Compound, Space group, Method, Result
monoclinic Ca2Y3Pt4, #14, r²SCAN, ⟨q_Bader⟩(Ca) 1.39 e; ⟨q_Bader⟩(Y) 1.67 e; ⟨q_Bader⟩(Pt) -1.95 e
orthorhombic ZrGeF6, #67, r2SCAN+rVV10, ⟨q_Bader⟩(Zr) 2.91 e; ⟨q_Bader⟩(Ge) 1.61 e; ⟨q_Bader⟩(F) -0.75 e
orthorhombic Cu2AuSi, #25, r²SCAN, ⟨q_Bader⟩(Cu) 0.16 e; ⟨q_Bader⟩(Au) -0.57 e; ⟨q_Bader⟩(Si) 0.25 e
rhombohedral Zn(NO3)2, #146, r2SCAN+rVV10, ⟨q_Bader⟩(Zn) 1.48 e; ⟨q_Bader⟩(N) 0.89 e; ⟨q_Bader⟩(O) -0.54 e
triclinic Ag2Se2O7, #2, r²SCAN, ⟨q_Bader⟩(Ag) 0.80 e; ⟨q_Bader⟩(Se) 2.86 e; ⟨q_Bader⟩(O) -1.05 e
rhombohedral Y3PdPt8, #160, r²SCAN, ⟨q_Bader⟩(Y) 1.83 e; ⟨q_Bader⟩(Pd) -0.24 e; ⟨q_Bader⟩(Pt) -0.66 e
orthorhombic V5MnRu6, #65, r²SCAN, ⟨q_Bader⟩(V) 1.13 e; ⟨q_Bader⟩(Mn) 0.66 e; ⟨q_Bader⟩(Ru) -1.06 e
monoclinic K2Cd2SeS2, #12, r2SCAN+rVV10, ⟨q_Bader⟩(K) 0.82 e; ⟨q_Bader⟩(Cd) 0.84 e; ⟨q_Bader⟩(Se) -1.13 e; ⟨q_Bader⟩(S) -1.10 e
K2TlIrBr6, R-3, r2SCAN+rVV10, ⟨q_Bader⟩(K) 0.87 e; ⟨q_Bader⟩(Tl) 0.68 e; ⟨q_Bader⟩(Ir) 0.70 e; ⟨q_Bader⟩(Br) -0.52 e
trigonal SnP3O9, #149, r²SCAN, ⟨q_Bader⟩(Sn) 2.25 e; ⟨q_Bader⟩(P) 3.88 e; ⟨q_Bader⟩(O) -1.54 e
orthorhombic Li4Ce3Ge4, #71, r²SCAN, ⟨q_Bader⟩(Li) 0.83 e; ⟨q_Bader⟩(Ce) 1.39 e; ⟨q_Bader⟩(Ge) -1.88 e
rhombohedral CsTcF6, #166, r²SCAN, ⟨q_Bader⟩(Cs) 0.97 e; ⟨q_Bader⟩(Tc) 2.72 e; ⟨q_Bader⟩(F) -0.61 e
hexagonal PuCoSn, #189, r²SCAN, ⟨q_Bader⟩(Pu) 1.10 e; ⟨q_Bader⟩(Co) -0.71 e; ⟨q_Bader⟩(Sn) -0.39 e
α-YSF, -, r²SCAN, ⟨q_Bader⟩(Y) 2.16 e; ⟨q_Bader⟩(S) -1.31 e; ⟨q_Bader⟩(F) -0.85 e
triclinic Au5Zn2Al3, #2, r²SCAN, ⟨q_Bader⟩(Au) -1.28 e; ⟨q_Bader⟩(Zn) 0.43 e; ⟨q_Bader⟩(Al) 1.84 e
Ba2CaIr, Immm, r2SCAN+rVV10, ⟨q_Bader⟩(Ba) 0.88 e; ⟨q_Bader⟩(Ca) 0.66 e; ⟨q_Bader⟩(Ir) -2.42 e